| compound | space group | system | method | remark | result |
|---|---|---|---|---|---|
| Zn<sub>5</sub>Ti<sub>4</sub> | I4/mmm | - | r2SCAN meta-GGA | - | average net Bader charge per Ti atom 0.75 e; average net Bader charge per Zn atom -0.60 e |
| HgAg<sub>2</sub>SiSe<sub>2</sub>S<sub>2</sub> | Fmm2 | conduction electrons | r2SCAN + SOC | The undoped crystal's own electrons and holes change the coefficient by 10 μV/K or more up to 10¹⁸ per cm³ at 600 K and up to 10¹⁹ at 900 K, and the second set's often at heavier doping and lower temperature too. Those values hang on the gap, and on giving electrons and holes the same relaxation time. r2SCAN usually makes a gap too narrow. HSE06 gives these bands a gap of 1.08 eV | largest ratio of power factor to scattering time at 300 K 2.2 ×10¹⁰ W/(m K² s); largest ratio of power factor to scattering time at 600 K 11 ×10¹⁰ W/(m K² s); largest ratio of power factor to scattering time at 900 K 22 ×10¹⁰ W/(m K² s) |
| MnCo3C | Pm-3m | - | r2SCAN meta-GGA | - | C<sub>abs</sub>/V of a small sphere in water (400–700 nm) 12 μm²/μm³; C<sub>abs</sub>/V of a small sphere in water (700–1350 nm) 4.5 μm²/μm³ |
| Pm-3m BaNbO3(100) on Pmmn Cu3Sn(001) | - | - | r2SCAN+rVV10 | - | interfacial work of separation 1.31 J m⁻²; closest atomic contact across the interface 2.15 Å; interfacial contact potential -2.03 eV |
| PuHgTlCl<sub>6</sub> | P-31c | - | r2SCAN+U | - | enthalpy of formation -1.58 eV/atom |
| silicon ditelluride | Pa-3 | - | r2SCAN meta-GGA | - | mean density of states in a window of roughly ±0.4 eV centred on E<sub>F</sub> 0.553 states/eV per atom |
| CoMnCrO4 | Imma | - | r2SCAN+U | - | bulk-to-shear modulus ratio 2.89; longitudinal sound velocity 7.25 km s⁻¹; sound velocity v<sub>T</sub> (shear mode) 3.53 km s⁻¹; average sound speed v<sub>avg</sub> 3.96 km s⁻¹; Debye characteristic temperature 542 K; lower limit of lattice thermal conductivity 1.7 W/mK |
| Al<sub>4</sub>In<sub>2</sub>AsSb<sub>5</sub> | P1 | - | r2SCAN meta-GGA | - | calculated largest spacing between adjacent energy levels near the Fermi level 0.717 eV; calculated gap between the highest occupied and lowest unoccupied levels 0.717 eV |
| Sr2Ru3O10 | C2 | - | HSE06 hybrid DFT | - | calculated band gap 1.76 eV |
| RhAlO<sub>3</sub>(0001) slab | P6<sub>3</sub>/mmc | terminated by half a plane of AlO over O, from the bulk band edges | r2SCAN meta-GGA | - | surface electron affinity χ 3.82 eV |
| bismuth silicon oxide | I23 | - | LAK | - | enthalpy of formation -1.48 eV/atom |
| Ga<sub>3</sub>Cu<sub>2</sub>Dy | P6/mmm | - | r2SCAN meta-GGA | 4f moments left out | net spin moment 0.00 μB per atom |
| Cr5Ir6Ga | Immm | - | r2SCAN meta-GGA | - | number of 4p electrons per gallium atom in filled states 2.5; occupied Ga 4p band centre relative to E<sub>F</sub> -4.35 eV |
| Mo<sub>4</sub>FeSr<sub>5</sub>O<sub>15</sub> | P1 | - | r2SCAN+U | - | effective electron mass at 7° to the c direction 1.3 m₀; m<sub>e</sub>* at 8° from [1−10] 2.7 m₀ |
| Y4PtTeS2 | P2/m | - | r2SCAN meta-GGA | - | L* value 59; CIE 1976 a* coordinate 5; b* 1; C* (CIELAB color) 5 |
| In<sub>2</sub>AsSe | R-3m | - | r2SCAN meta-GGA | - | spectral reflectance R(λ) at 450 nm 51 %; spectral reflectance R(λ) at 550 nm 40 %; spectral reflectance R(λ) at 633 nm 30 %; spectral reflectance R(λ) at 650 nm 29 % |